Simulation summary

As2GaIn5Sb4 in Pm, +0.5% [010] uniaxial strain; DFT-r2SCAN; longest Sb bond length in the first coordination shell 3.125 Å; average Poisson strain -0.169 %
ordered Ga0.5Al0.5As0.75Sb0.25 in Cmm2, +1% [010] uniaxial strain; DFT-HSE06; longest Sb bond length in the first coordination shell 2.612 Å; average Poisson strain -0.233 %